Simulation summary

## Fe2VO5F (Pmn21)
r2SCAN+U results
volume of the conventional unit cell (Z = 2): 186.8 Å³

## CsZn2 (Imma)
DFT (LDA) results
cell volume: 401.4 Å³
number of atoms in the cell: 12
volume per atom: 33.45 Å³